{"formula": "ordered Hf0.875Ti0.125O2", "sg": "P1", "case": "electrons as charge carriers", "xc": "r²SCAN + SOC", "remark": "The electrons are so heavy that they may hop rather than move in bands, which the calculation assumes", "Seebeck coefficient at 900 K (doping 1e+18 per cm³) [μV/K]": -830, "Seebeck coefficient at 900 K (doping 1e+19 per cm³) [μV/K]": -632, "Seebeck coefficient at 900 K (doping 1e+20 per cm³) [μV/K]": -433, "Seebeck coefficient at 900 K (doping 1e+21 per cm³) [μV/K]": -231}
{"formula": "Nb4N3", "sg": "Cmmm", "xc": "PET-MAD-S 1.6 (machine-learned potential)", "bulk modulus [GPa]": 261}
{"formula": "Dy2Ni12P7", "sg": "P-6", "xc": "r²SCAN", "states at the Fermi level [per eV per atom]": 0.47}
{"formula": "Ag2InGa6", "sg": "C2/m", "xc": "r²SCAN", "volume [Å³ per atom]": 19}
{"formula": "SrMgCu2Zn2", "sg": "P-3m1", "case": "on the lattice of SrMgAu2Zn2", "xc": "PET-OMat-S (machine-learned potential)", "remark": "without LO-TO splitting", "highest zone-center phonon [cm⁻¹]": 203}
{"formula": "MgTaCu2", "sg": "P4/mmm", "case": "on the lattice of MgTaRu2", "xc": "r²SCAN", "remark": "without LO-TO splitting", "highest zone-center phonon [cm⁻¹]": 281}
{"formula": "In2Sn2S5", "sg": "C2/m", "xc": "r²SCAN+rVV10", "mean Bader charge (In) [e]": 1.32, "mean Bader charge (Sn) [e]": 1.10, "mean Bader charge (S) [e]": -0.97}
{"formula": "PbAl2S4", "sg": "Cccm", "xc": "r²SCAN+rVV10", "density [g/cm³]": 4.02, "energy above competing phases [meV/atom]": 13, "cohesive energy [eV/atom]": 4.39, "experimental value": "PbAl2S4 (tetragonal): density = 4.08 g/cm³ (X-ray density)"}
{"formula": "Ga2BiSb", "sg": "P-4m2", "xc": "PBEsol", "shear modulus (Hill average) [GPa]": 24.58, "Young's modulus (Hill average) [GPa]": 62.65, "highest zone-centre vibration of the computed cell [cm⁻¹]": 203.7, "energy of mixing from GaSb and GaBi in the F-43m structure [meV/atom]": 6.882, "Poisson's ratio (Hill average)": 0.275, "longitudinal speed of sound in a polycrystal [km/s]": 3.491}
{"formula": "monoclinic chromium trichloride", "xc": "PBE+U", "formation energy [eV per atom]": -1.4, "experimental value": "formation enthalpy = -560 kJ/mol, or -1.45 eV/atom (monoclinic)"}
{"formula": "Tb5Tl3", "sg": "P63/mcm", "xc": "r²SCAN", "absorption of a small sphere in water (400 to 700 nm) [μm²/μm³]": 21, "absorption of a small sphere in water (700 to 1350 nm) [μm²/μm³]": 5.6}
{"formula": "NaAg4Br5", "sg": "I4/mmm", "case": "+1.6% biaxial strain in the (001) plane, other dimensions held", "xc": "MACE-MPA-0 (machine-learned potential)", "lowest optical phonon at the zone centre (negative if imaginary) [cm⁻¹]": 19.29}